Computed values

Within rSCAN, CdZnGeSe4 (space group I-4) is found to have an average electron effective mass of 0.16 m_0.
Within HSE06, CsCu2F4 (space group I41/a) is found to have a calculated energy gap for one spin direction of 3.87 eV.
Within r²SCAN, Ir3Ti4V (space group I4/mmm) is found to have an enthalpy of formation of -0.83 eV per atom.
Within HSE06, As2Sr4Te (space group I-42d) is found to have a calculated direct band gap of 2.22 eV and a calculated energy gap including spin-orbit interaction of 2.10 eV.
Within r²SCAN, Al4CaIr2Rh (space group R-3m) is found to have a small-sphere absorption in water over the 400–700 nm range of 19 μm²/μm³ and a small-sphere absorption in water over the 700–1350 nm range of 5.0 μm²/μm³.
AlCaF6 (space group Fm-3m) was studied in r²SCAN, where its calculated E_gap equals 0.00 eV.
Ca8CuMg2 (space group C2/m) was studied in r²SCAN (remark: metallic, and in good metals electrons carry most of the heat), where its bulk modulus divided by modulus of rigidity equals 2.41, its speed of longitudinal sound waves equals 4.27 km/s, its shear sound velocity equals 2.21 km/s, its Debye-averaged speed of sound equals 2.47 km/s, its θ_D equals 225 K and its minimum lattice thermal conductivity κ_min equals 0.45 W/(m·K).
Mn2PtZn (space group F-43m) was studied in r²SCAN, where its net spin moment equals 0.06 μB/atom.
trirutile-type F6Li2Ti was studied in r²SCAN, where its per-atom electron population of the occupied Ti(3d) states equals 1.7, its normalized first moment of the occupied Ti 3d projected density of states about the VBM equals -2.83 eV, its per-atom electron population of the occupied F(2p) states equals 5.6 and its normalized first moment of the occupied F 2p projected density of states about the VBM equals -1.61 eV.
Within r2SCAN+rVV10, TaMo4Se10 (space group P1) is found to have a N(E_F) of 0.31 per eV per atom.
Mg2(PO4)(OH) (space group Pnma) (at 300 K) was studied in r²SCAN, where its cutoff frequency for 90% of the phonon heat transport equals 240 cm-1.
Within r²SCAN, Ga4Ir5Ru (space group P4/mmm) is found to have a DOS(E_F) (with SOC) of 0.47 per eV per atom.
Within r²SCAN, NiS14Si2Y6 (space group P3) is found to have a μ_Ni of 1.41 μB.
defect chalcopyrite CdGa2Te4 (space group I-4) (at 300 K) was studied in r2SCAN+rVV10, where its lattice thermal conductivity (k_L) equals 3.5 W/(m·K), its lattice thermal conductivity κ_l in the absence of isotopic disorder equals 3.5 W/(m·K), its lattice thermal conductivity at a crystallite size of 100 nm equals 1.9 W/(m·K), its phonon thermal diffusivity equals 2.8 mm²/s, its heat capacity at constant volume (C_v) equals 1.25 MJ/(m³ K) and its heat-capacity-weighted mean anharmonic linewidth relative to frequency (%) equals 1.0.
KP2SbSe6 (space group P21) was studied in r2SCAN+rVV10, where its unsigned quadrupole coupling constant (QCC) of Sb equals 167 MHz and its highest pure quadrupole resonance frequency of antimony equals 49.8 MHz.
Within r2SCAN+rVV10, C2H8CdN4O8Re2S2 (space group P-1) is found to have a calculated smallest direct gap including spin–orbit coupling (SOC) of 3.20 eV.